Calculated properties

Compound; Space group; experiment; Method; Remark; Result
K₆Br₂Cl₃F; C2/m, #12; -; r2SCAN+rVV10 shifted to the HSE06 gap; -; "refractive index extrapolated to infinite wavelength 1.55; ε_inf 2.42; refractive index n (λ = 589 nm) 1.57; birefringence Δn at long wavelengths 0.004; optical anisotropy Δn (589 nm) 0.005; Abbe coefficient 47"
CoSeCl; P21/m; -; r2SCAN+rVV10 shifted to the HSE06 gap; -; "refractive index extrapolated to infinite wavelength 2.77; ε_inf 7.67; refractive index n (λ = 589 nm) 3.10; birefringence Δn at long wavelengths 0.435; optical anisotropy Δn (589 nm) 0.555; direct optical absorption onset E_onset at 1 μm⁻¹ 2.67 eV"
rock salt strontium polonide; -; -; r2SCAN shifted to the HSE06 gap with spin–orbit coupling; -; "refractive index extrapolated to infinite wavelength 2.60; ε_inf 6.78; refractive index n (λ = 589 nm) 3.15; direct optical absorption onset E_onset at 1 μm⁻¹ 1.76 eV; calculated absorption onset energy minus bandgap 0.31 eV; direct optical absorption onset E_onset at 10 μm⁻¹ 2.31 eV"
InNb₄Te₄Se₄; R3m, #160; -; r2SCAN+rVV10 shifted to the HSE06 gap; -; "refractive index extrapolated to infinite wavelength 3.63; ε_inf 13.2; refractive index n (λ = 589 nm) 3.21; birefringence Δn at long wavelengths 0.128; optical anisotropy Δn (589 nm) 0.352; direct optical absorption onset E_onset at 1 μm⁻¹ 1.07 eV"
GaP; P42/mnm; "GaP (F-43m): refractive index = 3.3 (300 K); GaP (cubic, F-43m): electronic permittivity = 9.11"; r2SCAN shifted to the HSE06 gap; -; "refractive index extrapolated to infinite wavelength 2.91; ε_inf 8.47; refractive index n (λ = 589 nm) 3.19; birefringence Δn at long wavelengths 0.073; optical anisotropy Δn (589 nm) 0.140; direct optical absorption onset E_onset at 1 μm⁻¹ 2.71 eV"
C₂₁H₁₃N₃O₂; P1̄, #2; -; r2SCAN+rVV10 shifted to the HSE06 gap; -; "refractive index extrapolated to infinite wavelength 1.95; ε_inf 3.82; refractive index n (λ = 589 nm) 2.10; birefringence Δn at long wavelengths 0.474; optical anisotropy Δn (589 nm) 0.679; direct optical absorption onset E_onset at 1 μm⁻¹ 2.74 eV"
CsAgCl2; P4/nmm; -; r2SCAN+rVV10 shifted to the HSE06 gap; -; "refractive index extrapolated to infinite wavelength 1.76; ε_inf 3.11; refractive index n (λ = 589 nm) 1.79; birefringence Δn at long wavelengths 0.004; optical anisotropy Δn (589 nm) 0.002; Abbe coefficient 35"
Cs2TlLuF6; Fm-3m; -; r2SCAN shifted to the HSE06 gap; -; "refractive index extrapolated to infinite wavelength 1.59; ε_inf 2.52; refractive index n (λ = 589 nm) 1.61; Abbe coefficient 47; direct optical absorption onset E_onset at 1 μm⁻¹ 6.30 eV; calculated absorption onset energy minus bandgap 0.28 eV"
NiSbAsO₆; P3̄1c, #163; -; r2SCAN+U shifted to the HSE06 gap; -; "refractive index extrapolated to infinite wavelength 1.95; ε_inf 3.79; refractive index n (λ = 589 nm) 1.98; birefringence Δn at long wavelengths 0.074; optical anisotropy Δn (589 nm) 0.075; Abbe coefficient 41"
ZnHfCl6; P-31c; -; r2SCAN+rVV10 shifted to the HSE06 gap; -; "refractive index extrapolated to infinite wavelength 1.88; ε_inf 3.54; refractive index n (λ = 589 nm) 1.92; birefringence Δn at long wavelengths 0.038; optical anisotropy Δn (589 nm) 0.044; Abbe coefficient 31"
olivine-type Ca₂SiSe₄; -; -; r2SCAN+rVV10 shifted to the HSE06 gap; -; "refractive index extrapolated to infinite wavelength 2.20; ε_inf 4.86; refractive index n (λ = 589 nm) 2.30; birefringence Δn at long wavelengths 0.049; optical anisotropy Δn (589 nm) 0.058; Abbe coefficient 17"
C₁₈H₁₄N₂O₃S; P1̄, #2; -; r2SCAN+rVV10 shifted to the HSE06 gap; -; "refractive index extrapolated to infinite wavelength 1.93; ε_inf 3.72; refractive index n (λ = 589 nm) 2.05; birefringence Δn at long wavelengths 0.397; optical anisotropy Δn (589 nm) 0.550; Abbe coefficient 7.9"
sodium magnesium zinc antimonide Na₂MgZnSb₂; Ibam, #72; -; r2SCAN+rVV10 shifted to the HSE06 gap; -; "refractive index extrapolated to infinite wavelength 3.07; ε_inf 9.40; refractive index n (λ = 589 nm) 3.77; birefringence Δn at long wavelengths 0.206; optical anisotropy Δn (589 nm) 0.546; direct optical absorption onset E_onset at 1 μm⁻¹ 1.97 eV"
Rb2CePd3S6; Fmmm; -; r2SCAN+rVV10 shifted to the HSE06 gap; -; "refractive index extrapolated to infinite wavelength 2.66; ε_inf 7.06; refractive index n (λ = 589 nm) 3.53; birefringence Δn at long wavelengths 0.270; optical anisotropy Δn (589 nm) 1.004; direct optical absorption onset E_onset at 1 μm⁻¹ 1.84 eV"
C₂₄H₂₄N₄O₄Si; P1̄, #2; -; r2SCAN+rVV10 shifted to the HSE06 gap; -; "refractive index extrapolated to infinite wavelength 1.75; ε_inf 3.05; refractive index n (λ = 589 nm) 1.79; birefringence Δn at long wavelengths 0.264; optical anisotropy Δn (589 nm) 0.319; Abbe coefficient 21"
calcium nickel oxide CaNiO₃; P6₃/mmc, #194; -; r2SCAN+U shifted to the HSE06 gap; -; "refractive index extrapolated to infinite wavelength 2.47; ε_inf 6.11; refractive index n (λ = 589 nm) 2.68; birefringence Δn at long wavelengths 0.241; optical anisotropy Δn (589 nm) 0.284; Abbe coefficient 8.5"
NaLi₃BaB₆O₁₂; R3̄, #148; -; r2SCAN shifted to the HSE06 gap; -; "refractive index extrapolated to infinite wavelength 1.59; ε_inf 2.53; refractive index n (λ = 589 nm) 1.60; birefringence Δn at long wavelengths 0.007; optical anisotropy Δn (589 nm) 0.007; Abbe coefficient 78"
RbBaPaS4; I4mm; -; r2SCAN+rVV10 shifted to the HSE06 gap; -; "refractive index extrapolated to infinite wavelength 2.27; ε_inf 5.14; refractive index n (λ = 589 nm) 2.45; birefringence Δn at long wavelengths 0.044; optical anisotropy Δn (589 nm) 0.018; direct optical absorption onset E_onset at 1 μm⁻¹ 2.79 eV"
cesium lithium scandium bromide CsLiScBr₅; C2/c, #15; -; r2SCAN+rVV10 shifted to the HSE06 gap; -; "refractive index extrapolated to infinite wavelength 1.81; ε_inf 3.26; refractive index n (λ = 589 nm) 1.85; birefringence Δn at long wavelengths 0.017; optical anisotropy Δn (589 nm) 0.017; Abbe coefficient 22"
C-type thulium sesquioxide; -; refractive index = 1.95; r2SCAN shifted to the HSE06 gap; 4f levels left out; "refractive index extrapolated to infinite wavelength 1.88; ε_inf 3.53; refractive index n (λ = 589 nm) 1.91; Abbe coefficient 48; direct optical absorption onset E_onset at 1 μm⁻¹ 5.67 eV; calculated absorption onset energy minus bandgap 0.04 eV"
Cm₂PoS₂; P3̄m1, #164; -; r2SCAN+rVV10 shifted to the HSE06 gap; -; "refractive index extrapolated to infinite wavelength 2.78; ε_inf 7.72; refractive index n (λ = 589 nm) 3.04; birefringence Δn at long wavelengths 0.002; optical anisotropy Δn (589 nm) 0.010; direct optical absorption onset E_onset at 1 μm⁻¹ 2.88 eV"
rubidium bismuth copper bromide RbBiCuBr₆; P1, #1; -; r2SCAN+rVV10 shifted to the HSE06 gap; -; "refractive index extrapolated to infinite wavelength 2.03; ε_inf 4.10; refractive index n (λ = 589 nm) 2.06; birefringence Δn at long wavelengths 0.142; optical anisotropy Δn (589 nm) 0.416; direct optical absorption onset E_onset at 1 μm⁻¹ 1.88 eV"
potassium strontium actinium sulfide KSr₂AcS₄; P2/m, #10; -; r2SCAN+rVV10 shifted to the HSE06 gap; -; "refractive index extrapolated to infinite wavelength 2.11; ε_inf 4.43; refractive index n (λ = 589 nm) 2.20; birefringence Δn at long wavelengths 0.053; optical anisotropy Δn (589 nm) 0.064; direct optical absorption onset E_onset at 1 μm⁻¹ 3.50 eV"
zinc indium chloride ZnIn₂Cl₈; C2/m, #12; -; r2SCAN+rVV10 shifted to the HSE06 gap; -; "refractive index extrapolated to infinite wavelength 1.84; ε_inf 3.38; refractive index n (λ = 589 nm) 1.87; birefringence Δn at long wavelengths 0.045; optical anisotropy Δn (589 nm) 0.050; Abbe coefficient 36"